DFT results

r2SCAN gives BiO4Sc in Pca21 a conventional cell volume (Z = 4) of 323.3 Å³. PBE predicts that Br2CuNa in R-3m has a conventional cell volume (hexagonal axes) of 407.0 Å³, a number of atoms in the cell of 12 and a volume per atom of 33.92 Å³. PBE predicts that L10 GaTi in P4/mmm has a conventional cell volume (Z = 1) of 31.62 Å³. rMS-RPBEl gives Cd2HgSe4Zn in P3m1 a conventional cell volume (8 atoms) of 225.3 Å³. HSE06 predicts that Rb4Al3InBi4H4 in P3m1 has a conventional cell volume (16 atoms) of 465.6 Å³ and a volume per atom of 29.10 Å³. HSE06 predicts that Co5Fe4 in I4/mmm (remark: doubtful: it relaxed to a cell whose proportions differ from the given one's by over 8%) has a conventional cell volume of 215.4 Å³ and a number of atoms in the cell of 18. PBEsol gives AgCdS2Tl in P2/c a conventional cell volume (Z = 2) of 247.6 Å³ and a volume per atom of 24.76 Å³. PBEsol predicts that scheelite-type calcium tungstate has a conventional cell volume of 307.0 Å³ and a number of formula units Z of 4. r2SCAN predicts that Cs2KInCl6 in Fm-3m has a conventional cell volume of 1322 Å³ and a number of formula units Z of 4. HSE06 predicts that AuPdPtTi in I-4m2 has a conventional cell volume of 123.1 Å³, a number of formula units Z of 2 and a volume per atom of 15.39 Å³. PBE gives ClMn2P in R3m a conventional cell volume (hexagonal axes) of 214.8 Å³ and a number of atoms in the cell of 12. PBEsol predicts that Ge2LaO8Ta in I-4m2 has a conventional cell volume of 305.6 Å³ and a number of formula units Z of 2. r2SCAN predicts that Cu2LaO2S2Y in P4mm has a conventional cell volume of 128.2 Å³, a number of formula units Z of 1 and a volume per atom of 16.02 Å³. LDA predicts that Cd3Hg2SeTe4 in R3m has a conventional cell volume (hexagonal axes) of 943.6 Å³ and a number of atoms in the cell of 30. r2SCAN gives PtPd5GeSi2 in Amm2 a conventional cell volume (18 atoms) of 263.6 Å³. r2SCAN predicts that Bi5Fe2O12 in C2/m has a conventional cell volume of 520.2 Å³, a number of formula units Z of 2 and a volume per atom of 13.69 Å³. r2SCAN predicts that lanthanum disilicate in Pnma has a conventional cell volume of 645.9 Å³ and a number of formula units Z of 4. PBE predicts that rutile germania in P42/mnm has a conventional cell volume of 58.93 Å³ and a number of atoms in the cell of 6. r2SCAN predicts that NaTe in P63/mmc has a conventional cell volume (4 atoms) of 129.6 Å³. PBEsol gives dicalcium ruthenate in Cmce (remark: doubtful) a conventional cell volume of 341.4 Å³ and a number of formula units Z of 4. r2SCAN predicts that RhSnY in Pnma has a conventional cell volume (Z = 4) of 257.5 Å³ and a volume per atom of 21.46 Å³. PET-OMat-S (machine-learned potential) predicts that AlMo8NiTi2 in P-1 has a conventional cell volume of 184.7 Å³, a number of atoms in the cell of 12 and a volume per atom of 15.39 Å³. PET-OMAD-S (machine-learned potential) predicts that ScTa5 in Cmmm has a conventional cell volume of 217.5 Å³, a number of formula units Z of 2 and a volume per atom of 18.12 Å³. HSE06 gives Co2NiSi2 in P3m1 a conventional cell volume (Z = 1) of 57.11 Å³.